Al<sub>7</sub>YN<sub>8</sub> in Cm by r2SCAN (remark: signs depend on the cell's orientation) => SHG coefficient d<sub>32</sub> 3.89 pm/V, SHG coefficient d<sub>33</sub> -2.89 pm/V, SHG coefficient d<sub>13</sub> -2.21 pm/V, SHG coefficient d<sub>12</sub> -2.12 pm/V, SHG coefficient d<sub>31</sub> -0.48 pm/V, SHG coefficient d<sub>11</sub> -0.19 pm/V